| compound | symmetry | functional | result | measured |
|---|---|---|---|---|
| Bi2FeHf6 | P-62m | r²SCAN | energy above hull 14 meV/atom; cohesive energy 5.47 eV/atom; states at Fermi level 0.59 per eV per atom; unenhanced Sommerfeld coefficient 12.42 mJ/(mol K²); density 13.3 g/cm³; formation energy with spin-orbit coupling -0.188 eV/atom | - |
| AlY6Se3S2 | C2/m | r²SCAN | energy above hull 46 meV/atom; cohesive energy 5.30 eV/atom; states at Fermi level 0.40 per eV per atom; unenhanced Sommerfeld coefficient 11.2 mJ/(mol K²); density 5.05 g/cm³ | - |
| In3Se | Cmmm | r²SCAN+rVV10 | energy above hull 76 meV/atom; cohesive energy 2.91 eV/atom; states at Fermi level 0.38 per eV per atom; unenhanced Sommerfeld coefficient 3.60 mJ/(mol K²); density 6.63 g/cm³ | - |
| YLa5Te6 | C2/m | r²SCAN+rVV10 | energy above hull 9 meV/atom; cohesive energy 5.17 eV/atom; states at Fermi level 0.66 per eV per atom; unenhanced Sommerfeld coefficient 18.7 mJ/(mol K²); density 6.52 g/cm³; formation energy with spin-orbit coupling -1.782 eV/atom | - |
| CoSc2 | I4/mcm | r²SCAN | energy above hull 63 meV/atom; states at Fermi level 0.97 per eV per atom; unenhanced Sommerfeld coefficient 6.90 mJ/(mol K²); density 4.40 g/cm³ | - |
| Ni2USi2 | I4/mmm | r²SCAN | energy above hull 0.0 meV/atom; cohesive energy 5.52 eV/atom; states at Fermi level 0.56 per eV per atom; unenhanced Sommerfeld coefficient 6.60 mJ/(mol K²); density 9.15 g/cm³; formation energy with spin-orbit coupling -0.708 eV/atom | Sommerfeld coefficient 22 mJ/(mol K²) (ThCr2Si2 type) |
| In5PdMg2 | Cmcm | r²SCAN | energy above hull 32 meV/atom; cohesive energy 2.67 eV/atom; states at Fermi level 0.33 per eV per atom; unenhanced Sommerfeld coefficient 6.24 mJ/(mol K²); density 6.76 g/cm³ | - |
| PdScP | P21/m | r²SCAN | energy above hull 8 meV/atom; cohesive energy 5.17 eV/atom; states at Fermi level 0.14 per eV per atom; unenhanced Sommerfeld coefficient 1.02 mJ/(mol K²); density 6.40 g/cm³ | - |